With r2SCAN, we obtain for MgNi3Al2 (P4/mmm) a resistivity times mean free path along worst axis of 12.3 ×10⁻¹⁶ Ω m².

With r2SCAN, we obtain for SrTh(PO4)2 (C2) a nearest neighbours (P–O) of 1.51 Å, a nearest neighbours (Th–O) of 2.37 Å and a nearest neighbours (Sr–O) of 2.56 Å.

With r2SCAN, we obtain for CrVO4-type TlPO4 an electron Frohlich coupling of 2.52, an electron polaron binding of 98 meV, an electron polaron mass of 0.55 m_e, a hole Frohlich coupling of 5.35, a hole polaron binding of 220 meV and a mean longitudinal polar phonon of 38 meV.

With r2SCAN, we obtain for the (100) surface plane of Cs-I (top layer Cs, then Cs) a work function of 1.89 eV. Experiment gives Cs (Im-3m) a work function of 1.9 eV (value at 0 K).

Calculations on Sr2Ge (Fm-3m) with r2SCAN yield an energy above hull of 7 meV/atom, a cohesive energy of 3.13 eV/atom and a density of 3.68 g/cm³.

Calculations on CaCu2SiS4 (I-42m) (+1.6% uniaxial strain along [100], other dimensions held) with HSE06 yield a lowest optical phonon at the zone centre (negative if imaginary) of 69.64 cm⁻¹.

With mBJ, we obtain for InMgF3 (Pm-3m) a hole mass (harmonic mean over directions) of 1.570 m_e.

Calculations on Sc4NiRh3 (P4/mmm) with r2SCAN yield a permittivity at 633 nm (ε1) of -5.1 and a permittivity at 633 nm (ε2) of 9.7.

Calculations on V_{Te} in CdZnTe2 (I-42d) with r²SCAN+rVV10 with HSE06 band edges yield a transition level above valence band (+2/0) of 0.67 eV, a transition level below conduction band (+2/0) of 1.21 eV, a transition level above valence band (0/-2) of 1.61 eV and a transition level below conduction band (0/-2) of 0.27 eV.

With r2SCAN, we obtain for ThIr (Cmcm) a unscreened plasma energy of free electrons of 5.73 eV, a least unscreened plasma energy over polarisations of 5.00 eV, a lowest plasmon of 13.90 eV, a sunlight absorbed by an opaque piece of 42 %, a daylight through a 10 nm film of 18 % and a width of hyperbolic range of 0.00 eV.

With r2SCAN, we obtain for Ca2Pt4AlGe3 (P-4m2) a states at the Fermi level of 0.54 per eV per atom.

With r²SCAN+rVV10 with HSE06 band edges, we obtain for Pmn21 Ag3PS4(010) on I-42d CuAlS2(101) a valence offset (film less substrate) of 0.00315 eV and a conduction offset (film less substrate) of -0.836 eV.